Calculated properties

Within r²SCAN, orthorhombic Pr3OsO7 (No. 63) (remark: 4f levels left out) is found to have an energy above hull (E_hull) of 0.0 meV atom⁻¹, a mass per unit volume of 7.63 g/cm^3, a total moment (4f moments not included) of 0.00 μB per formula unit and an E_form (SOC) of -2.878 eV/atom.

orthorhombic C2HCuN4O2 (No. 19) was studied in r²SCAN+rVV10, where its energy above hull (E_hull) equals 504 meV atom⁻¹, its cohesive energy Ec equals 4.68 eV/atom and its mass per unit volume equals 2.56 g/cm^3.

Within r²SCAN+rVV10, triclinic InPSe2S2 (No. 1) is found to have an energy above hull (E_hull) of 26 meV atom⁻¹, a cohesive energy Ec of 3.37 eV/atom and a mass per unit volume of 3.93 g/cm^3.

Within r²SCAN+rVV10, tetragonal NaInTe2 (No. 140) is found to have an energy above hull (E_hull) of 0.0 meV atom⁻¹, a cohesive energy Ec of 2.93 eV/atom, a mass per unit volume of 5.29 g/cm^3 and an E_form (SOC) of -0.725 eV/atom.

triclinic C9H9NO4 (No. 2) was studied in r²SCAN+rVV10, where its energy above hull (E_hull) equals 322 meV atom⁻¹, its cohesive energy Ec equals 4.91 eV/atom and its mass per unit volume equals 1.55 g/cm^3.

Within r²SCAN+U+rVV10, trigonal CeMnI6 (No. 162) is found to have an energy above hull (E_hull) of 61 meV atom⁻¹, a mass per unit volume of 4.86 g/cm^3 and an E_form (SOC) of -1.084 eV/atom.

Within r²SCAN+U, Li2UO3 (Cmmm) is found to have an energy above hull (E_hull) of 38 meV atom⁻¹ and a mass per unit volume of 6.48 g/cm^3.

tetragonal Mg2HgZnS4 (No. 121) was studied in r²SCAN, where its energy above hull (E_hull) equals 29 meV atom⁻¹, its cohesive energy Ec equals 3.26 eV/atom, its mass per unit volume equals 4.07 g/cm^3 and its E_form (SOC) equals -1.119 eV/atom.

monoclinic (NH4)2Pd(C2O4)2·2H2O (No. 14) was studied in r²SCAN+rVV10, where its energy above hull (E_hull) equals 79 meV atom⁻¹, its cohesive energy Ec equals 4.41 eV/atom and its mass per unit volume equals 2.26 g/cm^3.

trigonal K3CeSb2O6 (No. 164) was studied in r²SCAN+U, where its energy above hull (E_hull) equals 0.0 meV atom⁻¹ and its mass per unit volume equals 4.18 g/cm^3.

Rb2MgSiS4 (Fddd) was studied in r²SCAN+rVV10, where its energy above hull (E_hull) equals 58 meV atom⁻¹, its cohesive energy Ec equals 3.93 eV/atom and its mass per unit volume equals 2.58 g/cm^3.

Within r²SCAN+rVV10, monoclinic SrCa2I6 (No. 12) is found to have an energy above hull (E_hull) of 9 meV atom⁻¹, a cohesive energy Ec of 3.55 eV/atom, a mass per unit volume of 4.07 g/cm^3 and an E_form (SOC) of -1.852 eV/atom.